Formula  Space group  Functional  Remark  Result
rubidium calcium bromide  Pm-3m  DFT (LDA)  -  cell volume V (5 atoms) 169.2 Å³; volume per atom 33.84 Å³
Fe4Al3  I4/mmm  DFT-r2SCAN  -  cell volume V (14 atoms) 178.1 Å³
TaIrSn  F-43m  DFT-PBEsol  -  cell volume V 234.0 Å³; number of formula units Z 4
aluminum antimonide  F-43m  DFT-PBEsol  doubtful  cell volume V (Z = 4) 233.2 Å³
AgVCl<sub>6</sub>  R-3  r2SCAN+rVV10  -  cell volume V (hexagonal axes) 526.1 Å³; number of formula units Z 3
Sc<sub>5</sub>Pb<sub>3</sub>  P6<sub>3</sub>/mcm  DFT-r2SCAN  -  cell volume V (16 atoms) 388.0 Å³; volume per atom 24.25 Å³
brucite magnesium dihydroxide  P-3m1  PET-OMATPES (a learned potential that was trained on r2SCAN), at its own relaxed structure and not DFT's  -  cell volume V (5 atoms) 39.60 Å³
NpZrF<sub>8</sub>  I4<sub>1</sub>22  DFT-r2SCAN  -  cell volume V 495.6 Å³; number of atoms in the cell 40
MnAl<sub>2</sub>I<sub>8</sub>  C2/m  r2SCAN+U+rVV10  -  cell volume V (22 atoms) 863.7 Å³
B<sub>2</sub>OS<sub>2</sub>  P6<sub>3</sub>/mmc  rev-vdW-DF2  -  cell volume V 129.2 Å³; number of atoms in the cell 10; volume per atom 12.92 Å³
NbTaGe  P4/nmm  DFT-r2SCAN  -  cell volume V (6 atoms) 103.3 Å³
alpha-SnS  Pnma  PET-OMat-S (machine-learned potential)  -  cell volume V 205.2 Å³; number of formula units Z 4
Sc<sub>2</sub>PtPd  Fm-3m  PET-OMAD-S (machine-learned potential)  -  cell volume V 276.8 Å³; number of formula units Z 4
TiSn<sub>3</sub>S<sub>7</sub>Se  P3m1  rev-vdW-DF2  -  cell volume V (Z = 1) 271.0 Å³
ordered Ga<sub>0.4</sub>Al<sub>0.6</sub>P<sub>0.2</sub>Sb<sub>0.8</sub>  R3m  DFT-HSE06  -  cell volume V (hexagonal axes, 30 atoms) 818.5 Å³; volume per atom 27.28 Å³
In2ZrBr6  R-3  r2SCAN+rVV10  -  cell volume V (hexagonal axes, 27 atoms) 859.4 Å³
titanium monosilicide  Fm-3m  DFT-PBEsol  -  cell volume V (Z = 4) 127.8 Å³
2H-MoS2  P63/mmc  r2SCAN+rVV10  -  cell volume V (Z = 2) 109.3 Å³
Zr<sub>10</sub>Ga<sub>2</sub>Cd<sub>3</sub>In  Fmm2  PET-OMat-S (machine-learned potential)  -  cell volume V 1391 Å³; number of formula units Z 4; volume per atom 21.74 Å³
FeBiCl  Pmn2<sub>1</sub>  SevenNet-0 (machine-learned potential)  doubtful: it relaxed to a cell whose proportions differ from the given one's by over 8%  cell volume V 144.0 Å³; number of formula units Z 2
TiMoC  P31m  PET-OMat-S (machine-learned potential)  -  cell volume V (Z = 3) 113.7 Å³
CdSn<sub>3</sub>Te<sub>4</sub>  P4/mmm  DFT-HSE06  -  cell volume V 248.5 Å³; number of atoms in the cell 8
K4CdN2  R-3m  PET-OMAD-S (machine-learned potential)  -  cell volume V (hexagonal axes) 515.7 Å³; number of atoms in the cell 21
Mn<sub>6</sub>NiGaN<sub>2</sub>  Fm-3m  DFT-r2SCAN  -  cell volume V (40 atoms) 484.4 Å³; volume per atom 12.11 Å³